First-principles data

Compound	Space group	System	Functional	Remark	Result
scheelite-type barium molybdate(VI)	I41/a	at 3 GPa	LDA	doubtful	hole mass (harmonic mean over directions) 2.652 m_e
monoclinic Bi2Cl4HgSe2	C2/m	-	r2SCAN, of the electrons alone, at long wavelengths	-	refractive index 2.324; birefringence 0.430